Computed values

At the r2SCAN level, interstitial He (He_i) in HfTi2AlN (Cmcm, orthorhombic) shows a change of the cell's net moment with one He atom added of 0.00 μB.